DFT results

orthorhombic Cd3SeS2 (Fdd2), fluorine at the selenium position (FSe) | DD-RSH-CAM | (+1/0) donor level above the valence band: 2.41 eV | (+1/0) donor level below the conduction band: 0.02 eV
orthorhombic strontium scandium gallium sulfide Sr2ScGaS5 (Cmc21), hydrogen interstitial defect (H_i) | r2SCAN with HSE06 band edges | (+1/-1) transition level above the valence band: 2.27 eV | (+1/-1) transition level below the conduction band: 0.66 eV
monoclinic dysprosium oxide, neodymium at the dysprosium position (NdDy), site multiplicity 4, Wyckoff letter i, coordinates 0.14, 0, 0.49 | r2SCAN with HSE06 band edges (remark: further charges may be stable; 4f levels left out) | (+1/0) donor level above the valence band: 0.66 eV | (+1/0) donor level below the conduction band: 4.90 eV
triclinic Ge4Se3S (P-1), gallium at the germanium position (GaGe), site multiplicity 2, Wyckoff letter i, coordinates 0.24, 0.87, 0.38 | DD-RSH-CAM | (+1/0) donor level above the valence band: 0.45 eV | (+1/0) donor level below the conduction band: 1.00 eV | (0/-1) acceptor level above the valence band: 0.50 eV | (0/-1) acceptor level below the conduction band: 0.95 eV
monoclinic HfO2 (P21/c), Ni on Hf's site | r2SCAN with HSE06 band edges | (+2/0) transition level above the valence band: 0.70 eV | (+2/0) transition level below the conduction band: 4.99 eV | (0/-1) acceptor level above the valence band: 1.40 eV | (0/-1) acceptor level below the conduction band: 4.28 eV | (-1/-2) double acceptor level above the valence band: 1.81 eV | (-1/-2) double acceptor level below the conduction band: 3.88 eV
monoclinic Bi10O24Se3 (C2), bismuth self-interstitial (Bi_i) | r2SCAN with HSE06 band edges | (+3/+1) transition level above the valence band: 1.57 eV | (+3/+1) transition level below the conduction band: 2.33 eV
fluorite calcium fluoride, calcium divacancy (VCa–VCa) | PBE0 (remark: v_Ca–v_Ca(-3) may not be converged; v_Ca–v_Ca(-4) may not be converged) | (-3/-4) transition level above the valence band: 4.03 eV
monoclinic strontium aluminum arsenide Sr3Al2As4 (C2/c), vacant arsenic site (VAs), 8f site at (0.16, 0.08, 0.57) | DD-RSH-CAM (remark: further charges may be stable) | (+3/+2) triple donor level above the valence band: 0.19 eV | (+3/+2) triple donor level below the conduction band: 1.72 eV | (+2/+1) double donor level above the valence band: 0.28 eV | (+2/+1) double donor level below the conduction band: 1.63 eV | (+1/0) donor level above the valence band: 1.25 eV | (+1/0) donor level below the conduction band: 0.66 eV
orthorhombic B (boron) (Pnnm), lithium interstitial defect (Li_i) | DD-RSH-CAM | (+1/0) donor level above the valence band: 2.07 eV | (+1/0) donor level below the conduction band: 0.04 eV
Ba6Sc2Al4O15 (P2/c), Sc on Al's site, site 4g at 0.25 0.25 0.05 | r2SCAN with HSE06 band edges (remark: further charges may be stable) | (0/-1) acceptor level above the valence band: 4.75 eV | (0/-1) acceptor level below the conduction band: 0.63 eV | (-1/-2) double acceptor level above the valence band: 5.19 eV
herzenbergite (tin monosulfide), sulfur antisite on the tin site (SSn) | r2SCAN+rVV10 with HSE06 band edges (remark: further charges may be stable) | (0/-2) transition level above the valence band: 0.51 eV | (0/-2) transition level below the conduction band: 0.66 eV
γ-calcium orthogermanate, lithium at the calcium position (LiCa), 4a position with (x, y, z) = (0, 0, 0) | HSE06 hybrid DFT (remark: further charges may be stable) | (+1/0) donor level above the valence band: 0.67 eV | (+1/0) donor level below the conduction band: 4.82 eV | (0/-1) acceptor level above the valence band: 1.07 eV | (0/-1) acceptor level below the conduction band: 4.43 eV
monoclinic gallium aluminum nitride GaAl3N4 (Cm), hydrogen interstitial defect (H_i) | DD-RSH-CAM | (+1/-1) transition level above the valence band: 3.58 eV | (+1/-1) transition level below the conduction band: 2.07 eV
trigonal calcium zinc arsenide CaZn2As2 (P-3m1), aluminum at the zinc position (AlZn) | r2SCAN with HSE06 band edges | (+1/0) donor level above the valence band: 1.27 eV | (+1/0) donor level below the conduction band: 0.01 eV
monoclinic Ag6W3O20Te4 (C2/c), tellurium antisite on the silver site (TeAg), 8f site at (0.11, 0.15, 0.7) | r2SCAN with HSE06 band edges | (+3/+1) transition level above the valence band: 1.64 eV | (+3/+1) transition level below the conduction band: 2.25 eV | (+1/-1) transition level above the valence band: 2.05 eV | (+1/-1) transition level below the conduction band: 1.84 eV
Ca2Al2Hf2O9 (Pbcn), interstitial H | r2SCAN with HSE06 band edges (remark: further charges may be stable) | (+1/-1) transition level above the valence band: 4.37 eV | (+1/-1) transition level below the conduction band: 2.47 eV
monoclinic Ti4Ba2O9F2 (C2/m), chlorine at the oxygen position (ClO), 2a position with (x, y, z) = (0, 0, 0) | HSE06 hybrid DFT (remark: further charges may be stable) | (+1/0) donor level above the valence band: 3.71 eV | (+1/0) donor level below the conduction band: 0.41 eV
emplectite (CuBiS2), bismuth self-interstitial (Bi_i) | HSE06 hybrid DFT | (+3/+1) transition level above the valence band: 0.58 eV | (+3/+1) transition level below the conduction band: 0.72 eV
orthorhombic potassium copper niobium selenide KCu2NbSe4 (Ama2), fluorine at the selenium position (FSe), Wyckoff site 4b, x = 0.25, y = 0.29, z = 0.49 | HSE06 hybrid DFT | (+1/0) donor level above the valence band: 1.33 eV | (+1/0) donor level below the conduction band: 0.88 eV | (0/-1) acceptor level above the valence band: 2.09 eV | (0/-1) acceptor level below the conduction band: 0.12 eV
Sc2Se2S (C2/m), Mg on Sc's site, site 2d at 0 0.5 0.5 | DD-RSH-CAM | (0/-1) acceptor level above the valence band: 0.01 eV | (0/-1) acceptor level below the conduction band: 1.79 eV
Li4SeO5 (C2/c), Tm on Li's site, site 8f at 0.11 0.17 0.44 | HSE06 hybrid DFT (remark: further charges may be stable; 4f levels left out) | (+2/0) transition level above the valence band: 2.61 eV | (+2/0) transition level below the conduction band: 2.20 eV
orthorhombic perovskite praseodymium indate, indium self-interstitial (In_i) | HSE06 hybrid DFT (remark: 4f levels left out) | (+3/+1) transition level above the valence band: 2.86 eV | (+3/+1) transition level below the conduction band: 1.34 eV
SiO2 glass, thallium at the silicon position (TlSi), site-averaged | HSE06 hybrid DFT (remark: this method failed its lab check; a learned potential made the glass; HSE06 spreads holes too much in silica) | (0/-1) acceptor level above the valence band: 2.08 eV | (0/-1) acceptor level below the conduction band: 5.42 eV | (-1/-2) double acceptor level above the valence band: 6.48 eV | (-1/-2) double acceptor level below the conduction band: 1.02 eV
collinsite (Ca2Mg(PO4)2·2H2O), magnesium self-interstitial (Mg_i) | HSE06 hybrid DFT (remark: further charges may be stable) | (+2/0) transition level above the valence band: 4.16 eV | (+2/0) transition level below the conduction band: 3.31 eV
monoclinic Mg(NH3)2Cl2 (magnesium chloride diammoniate) (C2/m), oxygen at the chlorine position (OCl) | r2SCAN+rVV10 with HSE06 band edges (remark: The perfect crystal gains by a distortion that a defect or a carrier set off in another calculation, so it is probably unstable at 0 K, and these numbers are for the undistorted form) | (+1/0) donor level above the valence band: 1.29 eV | (+1/0) donor level below the conduction band: 5.08 eV | (0/-1) acceptor level above the valence band: 2.69 eV | (0/-1) acceptor level below the conduction band: 3.68 eV
hexagonal MoN2 (molybdenum dinitride) (P63/mmc), oxygen at the nitrogen position (ON) | r2SCAN with HSE06 band edges | (+1/0) donor level above the valence band: 0.79 eV | (+1/0) donor level below the conduction band: 0.79 eV | (0/-1) acceptor level above the valence band: 1.01 eV | (0/-1) acceptor level below the conduction band: 0.57 eV
sapphire (alumina), pair made of calcium at the aluminum position and zinc at the aluminum position (CaAl–ZnAl) | HSE06 hybrid DFT (remark: the host may rearrange around Ca_Al–Zn_Al(+1)) | (+1/0) donor level above the valence band: 0.88 eV | (+1/0) donor level below the conduction band: 7.23 eV
tetragonal GaZn2PN4 (I-4), vacant zinc site (VZn), 2c site (0, 0.5, 0.25) | HSE06 hybrid DFT | (-1/-2) double acceptor level above the valence band: 1.27 eV | (-1/-2) double acceptor level below the conduction band: 2.61 eV
orthorhombic La2S3 (lanthanum sulfide) (Pnma), fluorine at the sulfur position (FS), 4c site (0.01, 0.25, 0.39) | r2SCAN+rVV10 with HSE06 band edges | (+1/0) donor level above the valence band: 1.71 eV | (+1/0) donor level below the conduction band: 0.02 eV
wurtzite AlN (P63mc), B on Al's site next to interstitial N | r2SCAN meta-GGA (remark: the host may rearrange around B_Al–N_i(-3); B_Al–N_i(-3) may not be converged) | (-1/-3) transition level above the valence band: 4.47 eV
rhombohedral Hg3Cu6As4S12 (R3), lanthanum at the mercury position (LaHg) | DD-RSH-CAM | (+1/-1) transition level above the valence band: 1.36 eV | (+1/-1) transition level below the conduction band: 0.15 eV
tetragonal InBa3Se4Br (I4/mcm), barium antisite on the indium site (BaIn) | HSE06 hybrid DFT | (+3/+1) transition level above the valence band: 0.62 eV | (+3/+1) transition level below the conduction band: 2.53 eV | (+1/-1) transition level above the valence band: 1.00 eV | (+1/-1) transition level below the conduction band: 2.15 eV